First-principles data

According to TM, W2TiGe2 [P4/mbm] has a calculated band gap of 0.0 eV.
At the rev-vdW-DF2 level, Ge2SeTe [Pmn2_1] (+2.4% biaxial strain in the (010) plane) shows a calculated band gap of 0.5 eV.
According to HISS, Ga3In3SSe5 [Cm] has a calculated band gap of 1.9 eV.
According to r²SCAN, HgBa2TeO6 [C2/m] has a calculated band gap of 1.4 eV.
According to HSE06, ZrCu2Tl2S4 [C2/m] has a calculated band gap of 1.1 eV.
At the r2SCAN+rVV10 level, Cu2Br13 [P-1] shows a calculated band gap of 0.1 eV.
At the r²SCAN level, Sc3MnPd2 [Pmmm] shows a calculated band gap of 0.0 eV.
According to DD-RSH-CAM with spin-orbit coupling, LuBO3 [P6_3/m] has a calculated band gap of 8.0 eV.